First-principles data

GaN (#186), Hf(i) diffusion, wurtzite, 2+ charge state / r2SCAN meta-GGA (remark: In r2SCAN a form with the displaced host atom further from the guest, or the host further rearranged, lies up to 0.1 eV below the lowest compact form) / migration barrier in the (0 0 1) plane: 1.91 eV / migration barrier ΔEm in all three dimensions (upper limit): 2.07 eV